First-principles data

- Hf3FeRh2GaAl2 (Imm2): r2SCAN mean Bader atomic volume of hafnium 13.9 Å³, mean Bader atomic volume of iron 19.8 Å³, mean Bader atomic volume of rhodium 23.9 Å³, mean Bader atomic volume of gallium 16.7 Å³, mean Bader atomic volume of aluminum 10.9 Å³